DFT results

At the DFT (PBEsol) level, CaAuO2 (#65) shows a formation energy per atom of -1.6 eV/atom. At the r2SCAN meta-GGA level, Ba7Nb2O12 (#13) shows a formation energy per atom of -3.0 eV/atom. According to MACE-MPA-0 (machine-learned potential), Be2ZnS2Se (#36) has a formation energy per atom of -0.9 eV/atom. At the r2SCAN+U level, Sr3YFe2O9 (#164) shows a formation energy per atom of -2.5 eV/atom. At the r2SCAN meta-GGA level, Cs2CuNbTe4 (#70) shows a formation energy per atom of -0.8 eV/atom. According to DFT (PBEsol), ZrMo4VN6 (#146) has a formation energy per atom of -0.8 eV/atom. According to r2SCAN meta-GGA, YNiAl4Ge2 (R-3m) has a formation energy per atom of -0.6 eV/atom. At the r2SCAN+rVV10 level, Li2Ca3Br8 (#64) shows a formation energy per atom of -2.1 eV/atom. At the r2SCAN meta-GGA level, Hf7SnO15 (P21) shows a formation energy per atom of -3.5 eV/atom. According to r2SCAN+rVV10, Ba2TeSe2 (I4/mmm) has a formation energy per atom of -1.9 eV/atom. According to DFT (PBEsol), GaAl3As2Sb2 (#115) has a formation energy per atom of -0.2 eV/atom. At the r2SCAN meta-GGA level, MgTiPd2Al2 (#164) shows a formation energy per atom of -0.6 eV/atom. At the r2SCAN meta-GGA level, Li5Al10Nb3V2N20 (#11) shows a formation energy per atom of -1.3 eV/atom. At the r2SCAN+rVV10 level, W2S5 (#166) shows a formation energy per atom of -0.5 eV/atom. At the r2SCAN meta-GGA level, KMn(SeO4)2 (#2) shows a formation energy per atom of -1.2 eV/atom. At the r2SCAN meta-GGA level, HfZrFe4 (F-43m) shows a formation energy per atom of -0.2 eV/atom. According to r2SCAN meta-GGA, Y3RhIr2Al2Sn (Amm2) has a formation energy per atom of -0.9 eV/atom. At the r2SCAN+rVV10 level, LiLa3Y3Al3Se14 (#143) shows a formation energy per atom of -1.8 eV/atom. At the r2SCAN meta-GGA level, LaSnF7 (#14) shows a formation energy per atom of -3.5 eV/atom. According to r2SCAN+rVV10, Tl2AcBiS4 (#10) has a formation energy per atom of -1.1 eV/atom. According to optPBE-vdW, Pb3Ge12Si (#160) (remark: doubtful: it includes the strain energy of another functional's geometry) has a formation energy per atom of 0.2 eV/atom. At the DFT-LDA level, Tl2TeBr6 (#128) shows a formation energy per atom of -0.5 eV/atom. According to r2SCAN+rVV10, AgCuAl2Te4 (#121) has a formation energy per atom of -0.4 eV/atom. According to MACE-MPA-0+D3(BJ) (machine-learned potential), LiSbO2 (#11) (remark: doubtful: it relaxed to a cell whose proportions differ from the given one's by over 8%) has a formation energy per atom of -1.8 eV/atom. According to r2SCAN meta-GGA, Sc6MnPt5 (#71) has a formation energy per atom of -1.1 eV/atom. According to r2SCAN+D4, cubic La2O3 has a formation energy per atom of -3.7 eV/atom. Experiment gives La2O3 (A-type, P-3m1) a formation enthalpy of -3.7181 eV/atom (298 K). At the r2SCAN meta-GGA level, Ti10Ta5C12 (#157) shows a formation energy per atom of -0.9 eV/atom. According to r2SCAN+rVV10, Cs2KAmBr6 (#225) has a formation energy per atom of -2.0 eV/atom. According to r2SCAN meta-GGA, Ta5MoMn4 (#123) has a formation energy per atom of -0.1 eV/atom. According to DFT (PBEsol), Sc4Zn6SiGe (#42) has a formation energy per atom of -0.5 eV/atom. According to r2SCAN+rVV10, Tl2CdTaS2 (#160) has a formation energy per atom of -0.6 eV/atom. According to r2SCAN meta-GGA, K2Si2O5 (#9) has a formation energy per atom of -2.7 eV/atom. Experimentally, it has a formation enthalpy of -2508.7 kJ/mol, or -2.889 eV/atom (monoclinic, 298 K).